CuGePSe (No. 160), -0.75% biaxial strain in the (10-10) plane by SevenNet-l3i5 (machine-learned potential) => strain energy 0.707 meV atom⁻¹, mean in-plane stress (negative in compression) -0.725 GPa
Cs₃BiS₄ (No. 62) by r2SCAN+rVV10 => crystallographic density Dx 4.17 g/cm^3, E_hull (compound itself excluded from the hull) 80 meV atom⁻¹, cohesive energy (E_coh) 3.13 eV/atom
Zr₂WZn (No. 123) by r2SCAN => reflectance at 450 nm 50 %, reflectance at 550 nm 46 %, reflectance at 633 nm 47 %, reflectance at 650 nm 47 %
Ag2CdSiSe4 (I-42m) by r2SCAN+rVV10 => net spin moment 0.00 μ_B/atom
EuCmV₂O₈ (No. 119) by r2SCAN => electron effective mass along c 25 m_0
KMg(SO4)2 (P-1) by HSE06 => largest absolute integrated magnetization in any O atomic sphere 0.27 μB
TaRu₂ (No. 62) by PBEsol+DMFT at 600 K with a fixed double counting => proportion of states on the magnetic ions at the poorer edge of the DMFT band gap, defined as 0 if the gap is absent or set by a broad band 0.00 %
Rb2KCdH5 (I4/mcm) by r2SCAN => principal component of the electric field gradient at the rubidium site -3.42 ×10²¹ V/m², η of the EFG at Rb 0.06, magnitude of the Rb quadrupole coupling constant 11.0 MHz, highest Rb NQR frequency 5.53 MHz, principal component of the electric field gradient at the potassium site -1.11 ×10²¹ V/m², η of the EFG at K 0.00
ordered AgCl₀.₇₅Br₀.₂₅ (No. 121), -0.75% uniaxial strain along [001] by r2SCAN => computed direct band gap 1.610 eV
I-Cu₂WSe₄, at 300 K by r2SCAN+rVV10 => κL along a in a single 100 nm grain 4.1 W m⁻¹ K⁻¹, phonon thermal conductivity in the b direction inside one 100 nm grain 4.1 W m⁻¹ K⁻¹, κL ∥ c (within one 100 nm grain) 0.68 W m⁻¹ K⁻¹
CuMg₂InSe₄ (No. 8) by r2SCAN+rVV10 => crystallographic density Dx 4.48 g/cm^3, E_hull (compound itself excluded from the hull) 45 meV atom⁻¹, cohesive energy (E_coh) 3.61 eV/atom
SrZrO₃/Ba₀.₅Ca₀.₅Hf₀.₂₅Sn₀.₇₅O₃ (substrate: Ba₀.₅Ca₀.₅Hf₀.₂₅Sn₀.₇₅O₃(001)) by a dielectric-dependent hybrid with spin–orbit coupling => valence band discontinuity ΔEv (positive if higher in SrZrO₃) 0.209 eV, computed energy gap of SrZrO₃ 5.901 eV, computed energy gap of Ba₀.₅Ca₀.₅Hf₀.₂₅Sn₀.₇₅O₃ 5.078 eV
Ba₈Au₃Zn (No. 166) by r2SCAN+rVV10 => net spin moment 0.05 μ_B/atom
nisbite (NiSb₂) by r2SCAN => worst-axis resistivity scaling figure of merit ρ0 × λ 16.8 ×10⁻¹⁶ Ω m²
Yb(SeO₃)Cl (No. 62) by HSE06 => computed E_gap 4.09 eV
c-Zr₃N₄, Cr dopant on a Zr site by HSE06 => (0/1-) acceptor level above the valence band 0.21 eV, (0/1-) acceptor level below the conduction band 1.36 eV, (1-/2-) double acceptor level above the valence band 1.53 eV, (1-/2-) double acceptor level below the conduction band 0.03 eV
Mn₅GeSi₂ (No. 63) by r2SCAN => maximum atomic magnetic moment μ_max 3.36 μB, μ0M 1.60 T, unsigned degree of spin polarisation at EF 6 %, energy by which FM order is favored over the best competing order 25 meV per magnetic atom
PbCa₂CuSi₂O₈ (No. 164) by PBEsol+DMFT => largest paramagnetic-state d-shell local moment at long times 0.921 μB, maximum instantaneous local moment of a d shell 0.963 μB
MgAu₃Zn₂ (No. 123) by r2SCAN => L* 90, CIELAB a* -2, color parameter b* -5, chroma C* 5
BaMo6Te6 (P-6) by r2SCAN+rVV10 => reflectance at 450 nm 46 %, reflectance at 550 nm 42 %, reflectance at 633 nm 40 %, reflectance at 650 nm 40 %
RbNaUBr₆ (No. 163) by r2SCAN+U shifted to the HSE06 gap => long-wavelength refractive index 1.68, ε_inf 2.84, real part of the complex refractive index at 589 nm 1.72, static electronic birefringence 0.006, birefringence Δn at 589 nm 0.008, Abbe's number 26
RbAgSe₄ (No. 19), at 300 K by r2SCAN+rVV10 => upper cut-off frequency enclosing 50% of the integrated spectral thermal conductivity κ(ω) for 100 nm grains 23 cm⁻¹, upper cut-off frequency enclosing 90% of the integrated spectral thermal conductivity κ(ω) for 100 nm grains 55 cm⁻¹
Hg3ZrSe2Br6 (P21/c) by r2SCAN+rVV10 => elastic constant C44 10.2 GPa, elastic constant C55 10.5 GPa, elastic constant C66 13.9 GPa, elastic constant C15 -3.7 GPa, elastic constant C25 -7.6 GPa, elastic constant C35 1.5 GPa
Aurivillius-phase SrBi₄Ti₄O₁₅ (No. 36) by r2SCAN with spin–orbit coupling => spin-orbit-induced spin splitting in the valence band 9 meV, conduction-electron spin splitting 53 meV, spin-splitting strength α in the conduction band 0.57 eV Å